## triclinic AlTiO3 (space group P1)
DFT-HSE06 results
max. abs. magnetic moment per Ti atom (within atomic spheres): 0.67 μB

## non-crystalline As31Si13Se56
r2SCAN+rVV10 results
remark: a learned potential made the glass; this method failed its lab check; its conductivities tend to be low
κAF(600 K): 0.142 W/m·K

## orthorhombic Tb4Zn5Ge6 (space group Cmc2_1)
DFT-r2SCAN results
NN Zn–Ge separation: 2.43 Å
NN Tb–Ge separation: 2.90 Å
NN Tb–Zn separation: 2.92 Å

## trigonal TlIrIO6 (space group P312)
r2SCAN shifted to the HSE06 gap results
refractive index n (λ → ∞): 2.39
electronic dielectric constant: 5.71
index of refraction at 589 nm: 2.21
birefringence Δn at long wavelengths: 0.393
optical birefringence at 589 nm: 0.226
energy at which direct absorption first reaches 1 per micrometre: 1.58 eV

## rhombohedral C36H30Cl6Te3 (space group R-3)
r2SCAN+rVV10 results
energy above the ground-state hull: 170 meV/atom
cohesive energy of the solid: 4.88 eV/atom
mass density: 1.94 g/cm³
formation energy per atom including spin-orbit coupling: -0.039 eV/atom

## hexagonal MgVB4 (space group P6/mmm)
DFT-r2SCAN results
V quadrupolar coupling constant CQ (absolute value): 2.16 MHz
frequency of the uppermost V NQR line: 0.448 MHz
electric field gradient Vzz at B: 0.83 ×10²¹ V/m²
boron electric field gradient (EFG) asymmetry parameter: 0.01
B quadrupolar coupling constant CQ (absolute value): 0.814 MHz
frequency of the uppermost B NQR line: 0.407 MHz

## tetragonal CaScRh (space group P4/nmm)
DFT-r2SCAN results
average volume of calcium atoms by Bader partitioning: 16.7 Å³
average volume of scandium atoms by Bader partitioning: 12.5 Å³
average volume of rhodium atoms by Bader partitioning: 41.7 Å³

## Zr2GeC MAX phase (space group P6_3/mmc)
DFT (LDA) results
D(E) averaged from about 0.2 eV below to about 0.2 eV above EF: 0.374 states/eV per atom

## orthorhombic Y11Cu4Al9 (space group Cmmm)
DFT-r2SCAN results
calculated bandgap: 0.00 eV

## epsilon-gallium selenide, missing Ga atom, Wyckoff site 2g, x = 0, y = 0, z = 0.08
r2SCAN+rVV10 with HSE06 band edges results
remark: further charges may be stable
acceptor level (-/0) above Ev: 0.06 eV
acceptor level (-/0) below Ec: 1.78 eV
double acceptor level (2-/-) above Ev: 1.60 eV
double acceptor level (2-/-) below Ec: 0.24 eV
triple acceptor level (3-/2-) above Ev: 1.67 eV
triple acceptor level (3-/2-) below Ec: 0.17 eV

## Mn2MoN (space group R-3m)
DFT-HSE06 results
remark: not the ground state; doubtful: it includes the strain energy of another functional's geometry
energy difference ΔE with respect to the P-6m2 phase: -248.8 meV/atom

## R-3m NaTlO2(10-11) on P63mc AlN(10-10)
r2SCAN+rVV10 results
work of separation: 1.58 J/m2
shortest interatomic distance across the interface: 1.79 Å
interface dipole: -1.52 eV

## orthorhombic RhCuB (space group Fdd2)
DFT-r2SCAN results
ρλ product along the least favorable axis: 33.0 ×10⁻¹⁶ Ω m²

## tetragonal CrMo5Ge2 (space group P-4m2)
SevenNet-l3i5 (machine-learned potential) results
aggregate shear-wave velocity VS: 2.592 km s⁻¹
Debye temperature derived from elastic moduli: 353.5 K

## NbS (space group P-6m2), (10-10) surface
r2SCAN+rVV10 results
γ_surf: 1.51 J/m2

## PuTi2O6 (space group C2/m)
DFT-r2SCAN results
valence band effective density of states Nv at 300 K: 8.4e+19 per cm³
energy separation to the next valence band of the same spin: 0.26 eV
splitting between the highest spin-up and highest spin-down valence states: 1.53 eV